DFT results

[PBEsol] CsGaSe₂ [C2/c], pressurized to 1.5 GPa: volume = 30.3 A^3/atom
[r²SCAN+rVV10 shifted to the HSE06 gap] AlInSe₆Zn₃ [R3]: n(0) = 2.49, electronic contribution to the dielectric constant = 6.19, refractive index at a wavelength of 589 nm = 2.67, long-wavelength Δn = 0.022, birefringence at 589 nm = 0.039, direct absorption edge (α = 1 μm⁻¹) = 2.47 eV
[PBEsol] Ga₂PdSrZn [I4̄m2], neutral vacancy on the Sr sublattice (V_{Sr}), supercell size: 25 atoms: density of states N(E) averaged over approximately E_F ± 0.4 eV = 0.470 states/eV per atom
[HSE06+SOC] O₁₆Sr₂Zr₇ [R3̄], hole carriers: Seebeck coefficient α for a doping density of 1e+18/cm³ at 600 K = 718 μV K⁻¹, Seebeck coefficient α for a doping density of 1e+19/cm³ at 600 K = 520 μV K⁻¹, Seebeck coefficient α for a doping density of 1e+20/cm³ at 600 K = 322 μV K⁻¹, Seebeck coefficient α for a doping density of 1e+21/cm³ at 600 K = 132 μV K⁻¹
[r²SCAN] AsGePZn [R3m], evaluated at temperature T = 600 K: frequency below which phonons contribute 50% of κ_L in 100 nm grains = 75 cm^-1, frequency below which phonons contribute 90% of κ_L in 100 nm grains = 122 cm^-1
[PET-OMat-S (machine-learned potential)] GeRu₄Zr₃ [Im3̄m]: volume = 16.5 A^3/atom
[r²SCAN] CaCoFeSi₂ [I4̄m2] (remark: metallic, and in good metals electrons carry most of the heat): B/G = 1.40, speed of longitudinal sound waves = 6.61 km/s, speed of sound (transverse waves) = 4.00 km/s, average speed of sound = 4.42 km/s, θ_D = 532 K, minimum lattice thermal conductivity κ_min = 1.3 W/m·K
[r²SCAN+rVV10] BAs(110) on top of HoN(100), fit 2: work of interfacial separation = 0.557 J/m², closest atomic contact across the interface = 3.10 Å, interfacial dipole energy = 0.844 eV